Q: What does r2SCAN+U give for orthorhombic SrNi₂Fe(PO₄)₃ (space group Imma)?
A: The elastic constant (C11) is 232 GPa, the elastic constant (C12) is 77.1 GPa, the elastic constant (C13) is 72.0 GPa, the elastic constant (C22) is 223 GPa, the elastic constant (C23) is 61.4 GPa and the elastic constant (C33) is 214 GPa.

Task: estimate the r²SCAN result for monoclinic Sr₃Au₄Si₂ (space group C2/m).
Answer: elastic constant (C46) 1.1 GPa

Q: What does r²SCAN give for hexagonal Sc₃Cu₄Si₂ (space group P6̄2m)?
A: The elastic constant (C11) is 189 GPa, the elastic constant (C12) is 65.2 GPa, the elastic constant (C13) is 92.0 GPa, the elastic constant (C33) is 188 GPa and the elastic constant (C44) is 88.9 GPa.

Q: What does r²SCAN give for orthorhombic PrOs₂B₂ (space group Fddd)?
A: The elastic constant (C44) is 45.8 GPa, the elastic constant (C55) is 67.3 GPa and the elastic constant (C66) is 91.8 GPa.

Task: estimate the r2SCAN+rVV10 result for triclinic Hg₂(H₄TeO₆)(H₆TeO₆)·2H₂O (space group P1̄).
Answer: elastic constant (C45) -1.9 GPa, elastic constant (C46) -5.6 GPa and elastic constant (C56) -4.8 GPa

Task: estimate the r²SCAN result for monoclinic CaVF₇ (space group P2₁/m).
Answer: elastic constant (C46) -4.5 GPa

Task: estimate the r²SCAN result for tetragonal Nb₅Ge₃.
Answer: elastic constant (C11) 366 GPa, elastic constant (C12) 102 GPa, elastic constant (C13) 123 GPa, elastic constant (C33) 315 GPa, elastic constant (C44) 115 GPa and elastic constant (C66) 107 GPa

Task: estimate the r²SCAN result for orthorhombic Ni₅In (space group Cmmm).
Answer: elastic constant (C44) 111 GPa, elastic constant (C55) 114 GPa and elastic constant (C66) 102 GPa

Q: What does r²SCAN give for Sc2WC2 (space group C2/c)?
A: The elastic constant (C44) is 101 GPa, the elastic constant (C55) is 156 GPa, the elastic constant (C66) is 97.0 GPa, the elastic constant (C15) is -33.3 GPa, the elastic constant (C25) is 12.6 GPa and the elastic constant (C35) is -36.5 GPa.

Task: estimate the r²SCAN result for hexagonal AgVS₂ (space group P6₃/mmc).
Answer: elastic constant (C11) 122 GPa, elastic constant (C12) 12.1 GPa, elastic constant (C13) 43.6 GPa, elastic constant (C33) 308 GPa and elastic constant (C44) 12.8 GPa

Task: estimate the r2SCAN+rVV10 result for rhombohedral Y₈GeTe₃S₃ (space group R3̄m).
Answer: elastic constant (C11) 130 GPa, elastic constant (C12) 36.8 GPa, elastic constant (C13) 49.2 GPa, elastic constant (C33) 111 GPa, elastic constant (C44) 52.7 GPa and elastic constant (C14) -18.3 GPa

Q: What does r²SCAN give for orthorhombic Li₄Zn(NH₂)₆ (space group C222₁)?
A: The elastic constant (C11) is 37.8 GPa, the elastic constant (C12) is 11.0 GPa, the elastic constant (C13) is 9.9 GPa, the elastic constant (C22) is 61.8 GPa, the elastic constant (C23) is 12.2 GPa and the elastic constant (C33) is 40.0 GPa.

Task: estimate the r²SCAN result for orthorhombic perovskite yttrium indate.
Answer: elastic constant (C44) 51.0 GPa, elastic constant (C55) 65.9 GPa and elastic constant (C66) 80.4 GPa

Task: estimate the r²SCAN result for triclinic MgIn₃Ga (space group P1̄).
Answer: elastic constant (C24) 1.3 GPa, elastic constant (C25) 0.8 GPa, elastic constant (C26) 0.2 GPa, elastic constant (C34) 0.1 GPa, elastic constant (C35) 0.4 GPa and elastic constant (C36) 0.1 GPa

Q: What does r²SCAN give for monoclinic BaNi₂In₂ (space group C2/m)?
A: The elastic constant (C11) is 50.8 GPa, the elastic constant (C12) is 33.6 GPa, the elastic constant (C13) is 32.1 GPa, the elastic constant (C22) is 81.6 GPa, the elastic constant (C23) is 56.8 GPa and the elastic constant (C33) is 110 GPa.

Task: estimate the r²SCAN result for tetragonal Ag₄Au₄Sn (space group I4/mmm).
Answer: elastic constant (C11) 168 GPa, elastic constant (C12) 81.5 GPa, elastic constant (C13) 102 GPa, elastic constant (C33) 136 GPa, elastic constant (C44) 28.6 GPa and elastic constant (C66) 9.3 GPa